Calculated properties

LaVxSc1−xO3 (x = 0.375) [Pnma, orthorhombic], random alloy by r²SCAN+U -> site-averaged size of the atomic-sphere spin moment on vanadium 1.50 μ_B